Computed values

## cubic RhSi (space group P2$_{1}$3), n-type conduction
HSE06 + SOC results
Seebeck coefficient at 900 K and a carrier concentration of 1e+18 cm⁻³: 17 uV/K
Seebeck coefficient at 900 K and a carrier concentration of 1e+19 cm⁻³: 17 uV/K
Seebeck coefficient at 900 K and a carrier concentration of 1e+20 cm⁻³: 10 uV/K
Seebeck coefficient at 900 K and a carrier concentration of 1e+21 cm⁻³: -44 uV/K

## nickel phosphide NiP (space group Pbca), n-type conduction
r²SCAN + SOC results
remark: The undoped crystal's own electrons and holes change the coefficient by 10 μV/K or more up to 10²¹ per cm³ at 300 K, up to 10²¹ at 600 K and up to 10²¹ at 900 K, and the second set's often at heavier doping and lower temperature too. Those values hang on the overlap, and on giving electrons and holes the same relaxation time. r2SCAN can close a real gap. HSE06 gives these bands no gap
Seebeck coefficient at 900 K and a carrier concentration of 1e+18 cm⁻³: -12 uV/K
Seebeck coefficient at 900 K and a carrier concentration of 1e+19 cm⁻³: -12 uV/K
Seebeck coefficient at 900 K and a carrier concentration of 1e+20 cm⁻³: -13 uV/K
Seebeck coefficient at 900 K and a carrier concentration of 1e+21 cm⁻³: -18 uV/K

## KVO$_{2}$(SeO$_{4}$)·3H$_{2}$O (space group P2$_{1}$), n-type conduction
r²SCAN + SOC results
Seebeck coefficient at 900 K and a carrier concentration of 1e+18 cm⁻³: -798 uV/K
Seebeck coefficient at 900 K and a carrier concentration of 1e+19 cm⁻³: -600 uV/K
Seebeck coefficient at 900 K and a carrier concentration of 1e+20 cm⁻³: -401 uV/K
Seebeck coefficient at 900 K and a carrier concentration of 1e+21 cm⁻³: -197 uV/K

## BaTe2 (space group Pnma), electrons
HSE06 + SOC results
Seebeck coefficient at 900 K and a carrier concentration of 1e+18 cm⁻³: -239 uV/K
Seebeck coefficient at 900 K and a carrier concentration of 1e+19 cm⁻³: -409 uV/K
Seebeck coefficient at 900 K and a carrier concentration of 1e+20 cm⁻³: -244 uV/K
Seebeck coefficient at 900 K and a carrier concentration of 1e+21 cm⁻³: -74 uV/K

## HfSiTe (space group P4/nmm), p-type carriers
HSE06 + SOC results
Seebeck coefficient at 900 K and a carrier concentration of 1e+18 cm⁻³: -3 uV/K
Seebeck coefficient at 900 K and a carrier concentration of 1e+19 cm⁻³: -3 uV/K
Seebeck coefficient at 900 K and a carrier concentration of 1e+21 cm⁻³: -1 uV/K

## Cu$_{2}$HgSnSe$_{2}$S$_{2}$ (space group Fmm2), n-type conduction
r²SCAN + SOC results
remark: The undoped crystal's own electrons and holes change the coefficient by 10 μV/K or more up to 10¹⁸ per cm³ at 300 K, up to 10¹⁹ at 600 K and up to 10¹⁹ at 900 K, and the second set's often at heavier doping and lower temperature too. Those values hang on the gap, and on giving electrons and holes the same relaxation time. r2SCAN usually makes a gap too narrow. HSE06 gives these bands a gap of 0.54 eV
Seebeck coefficient at 900 K and a carrier concentration of 1e+18 cm⁻³: -66 uV/K
Seebeck coefficient at 900 K and a carrier concentration of 1e+19 cm⁻³: -86 uV/K
Seebeck coefficient at 900 K and a carrier concentration of 1e+20 cm⁻³: -124 uV/K

## Sr$_{5}$P$_{3}$F (space group P6$_{3}$/mcm), p-type carriers
r²SCAN + SOC results
Seebeck coefficient at 900 K and a carrier concentration of 1e+18 cm⁻³: 482 uV/K
Seebeck coefficient at 900 K and a carrier concentration of 1e+19 cm⁻³: 288 uV/K
Seebeck coefficient at 900 K and a carrier concentration of 1e+20 cm⁻³: 123 uV/K

## silver bismuth scandium sulfide Ag$_{2}$BiScS$_{4}$ (space group P2/m), n-type conduction
HSE06 + SOC results
Seebeck coefficient at 900 K and a carrier concentration of 1e+18 cm⁻³: -662 uV/K
Seebeck coefficient at 900 K and a carrier concentration of 1e+19 cm⁻³: -473 uV/K
Seebeck coefficient at 900 K and a carrier concentration of 1e+20 cm⁻³: -285 uV/K
Seebeck coefficient at 900 K and a carrier concentration of 1e+21 cm⁻³: -126 uV/K

## (NH₄)₂SrFe(CN)₆·2H₂O (space group #15), valence-band holes
HSE06 + SOC results
remark: The holes are so heavy that they may hop rather than move in bands, which the calculation assumes
Seebeck coefficient at 900 K and a carrier concentration of 1e+18 cm⁻³: 824 uV/K
Seebeck coefficient at 900 K and a carrier concentration of 1e+19 cm⁻³: 626 uV/K
Seebeck coefficient at 900 K and a carrier concentration of 1e+20 cm⁻³: 427 uV/K
Seebeck coefficient at 900 K and a carrier concentration of 1e+21 cm⁻³: 228 uV/K

## Pb$_{2}$O(OH)I (space group C2/m), p-type carriers
r²SCAN + SOC results
Seebeck coefficient at 900 K and a carrier concentration of 1e+18 cm⁻³: 742 uV/K
Seebeck coefficient at 900 K and a carrier concentration of 1e+19 cm⁻³: 544 uV/K
Seebeck coefficient at 900 K and a carrier concentration of 1e+20 cm⁻³: 346 uV/K
Seebeck coefficient at 900 K and a carrier concentration of 1e+21 cm⁻³: 151 uV/K

## half-Heusler ScPdBi, n-type conduction
HSE06 + SOC results
Seebeck coefficient at 900 K and a carrier concentration of 1e+18 cm⁻³: 1 uV/K
Seebeck coefficient at 900 K and a carrier concentration of 1e+19 cm⁻³: -32 uV/K
Seebeck coefficient at 900 K and a carrier concentration of 1e+20 cm⁻³: -229 uV/K
Seebeck coefficient at 900 K and a carrier concentration of 1e+21 cm⁻³: -148 uV/K

## MgAlO(PO$_{4}$) (space group P2$_{1}$/c), n-type conduction
HSE06 + SOC results
Seebeck coefficient at 900 K and a carrier concentration of 1e+18 cm⁻³: -544 uV/K
Seebeck coefficient at 900 K and a carrier concentration of 1e+19 cm⁻³: -347 uV/K
Seebeck coefficient at 900 K and a carrier concentration of 1e+20 cm⁻³: -164 uV/K

## RbVO$_{2}$(SeO$_{4}$)·3H$_{2}$O (space group P2$_{1}$), p-type carriers
r²SCAN + SOC results
remark: The holes are so heavy that they may hop rather than move in bands, which the calculation assumes
Seebeck coefficient at 900 K and a carrier concentration of 1e+18 cm⁻³: 820 uV/K
Seebeck coefficient at 900 K and a carrier concentration of 1e+19 cm⁻³: 622 uV/K
Seebeck coefficient at 900 K and a carrier concentration of 1e+20 cm⁻³: 423 uV/K
Seebeck coefficient at 900 K and a carrier concentration of 1e+21 cm⁻³: 224 uV/K

## Ba(NH$_{3}$)(BH$_{4}$)$_{2}$ (space group Pnma), n-type conduction
r²SCAN + SOC results
Seebeck coefficient at 900 K and a carrier concentration of 1e+18 cm⁻³: -760 uV/K
Seebeck coefficient at 900 K and a carrier concentration of 1e+19 cm⁻³: -562 uV/K
Seebeck coefficient at 900 K and a carrier concentration of 1e+20 cm⁻³: -363 uV/K
Seebeck coefficient at 900 K and a carrier concentration of 1e+21 cm⁻³: -163 uV/K

## InAs$_{3}$O$_{9}$ (space group Cc), n-type conduction
r²SCAN + SOC results
Seebeck coefficient at 900 K and a carrier concentration of 1e+18 cm⁻³: -542 uV/K
Seebeck coefficient at 900 K and a carrier concentration of 1e+19 cm⁻³: -346 uV/K
Seebeck coefficient at 900 K and a carrier concentration of 1e+20 cm⁻³: -163 uV/K

## InAsF$_{6}$ (space group R$\bar{3}$), p-type carriers
HSE06 + SOC results
remark: The holes are so heavy that they may hop rather than move in bands, which the calculation assumes
Seebeck coefficient at 900 K and a carrier concentration of 1e+18 cm⁻³: 859 uV/K
Seebeck coefficient at 900 K and a carrier concentration of 1e+19 cm⁻³: 661 uV/K
Seebeck coefficient at 900 K and a carrier concentration of 1e+20 cm⁻³: 462 uV/K
Seebeck coefficient at 900 K and a carrier concentration of 1e+21 cm⁻³: 262 uV/K